Computed values

La₂O₂(O₂) (Immm)
functional: DFT-r2SCAN
bulk over shear modulus: 3.48
longitudinal sound speed: 4.86 km/s
transverse sound speed: 2.22 km/s
mean sound speed: 2.50 km/s
Debye temperature: 292 K
minimum lattice thermal conductivity: 0.80 W/(m K)